Calculated properties

* SrRh2Se4 (space group Pnma): r2SCAN unit cell volume 590.2 Å³, number of formula units Z 4
* Ti2NbZn6 (space group P6/mmm): r2SCAN unit-cell volume 135.5 Å³, number of formula units Z 1, volume per atom 15.05 Å³
* In5PAs2Sb2 (space group R3m): PBEsol volume of the unit cell (hexagonal axes) 903.3 Å³, number of formula units Z 3
* cuprous hexafluoroantimonate (CuSbF6) (space group Fm-3m): HSE06 volume of the conventional unit cell (Z = 4) 563.2 Å³
* carbon diselenide (CSe2) (space group Pbcn): optB88-vdW volume of the unit cell 350.9 Å³, number of formula units Z 4
* Ta2WTiC4 (space group Cmmm): optB88-vdW cell volume 173.2 Å³, number of formula units Z 2
* MgLa2TiO6 (space group P2_1/c): PBEsol unit-cell volume (Z = 2) 240.8 Å³
* HfInS2 (space group R-3m): r2SCAN unit cell volume (hexagonal axes) 294.0 Å³, number of formula units Z 3, volume per atom 24.50 Å³
* TiRuBr6 (space group P-31m): LDA unit-cell volume (Z = 1) 200.4 Å³
* zinc blende ruthenium mononitride: PET-MAD-S 1.6 (machine-learned potential) unit cell volume (Z = 4) 92.99 Å³, volume per atom 11.62 Å³
* Al2Ge2O7 (space group C2/c): r2SCAN unit cell volume (Z = 4) 504.7 Å³
* TaPd8Zn2 (space group C2/m): r2SCAN conventional cell volume 325.4 Å³, number of formula units Z 2
* orthorhombic silicon(IV) selenide: PBEsol+D3(BJ) (remark: doubtful: it relaxed to a cell whose proportions differ from the given one's by over 8%) volume of the conventional unit cell 295.4 Å³, number of atoms in the cell 12
* ZnRuP2 (space group R3m): PET-OMat-S (machine-learned potential) volume of the conventional unit cell (hexagonal axes, 12 atoms) 229.5 Å³
* Al3GaH12 (space group R-3m): PBEsol conventional cell volume (hexagonal axes, 48 atoms) 558.9 Å³
* AgCuGaBS4 (space group I-4): r2SCAN+rVV10 cell volume (Z = 2) 275.0 Å³, volume per atom 17.19 Å³
* K2CdGeTe4 (space group I-42m): r2SCAN+rVV10 volume of the unit cell 523.5 Å³, number of formula units Z 2, volume per atom 32.72 Å³
* Cs2SCl6 (space group Fm-3m): r2SCAN+rVV10 unit cell volume 1037 Å³, number of atoms in the cell 36
* Ba3Mg4Ga4 (space group Immm): r2SCAN unit cell volume 651.2 Å³, number of formula units Z 2, volume per atom 29.60 Å³
* KAg2AcI6 (space group R-3): r2SCAN+rVV10 volume of the conventional unit cell (hexagonal axes, 30 atoms) 1318 Å³
* Ti4ZnInO2 (space group P-6m2): r2SCAN volume of the conventional unit cell (Z = 1) 108.5 Å³
* B20 nickel monosilicide: r2SCAN volume of the unit cell (Z = 4) 88.96 Å³
* SrGeTeO6 (space group P312): HSE06 conventional cell volume (9 atoms) 121.2 Å³
* Ge2SiP4 (space group I-42m): LAK unit cell volume 294.8 Å³, number of formula units Z 2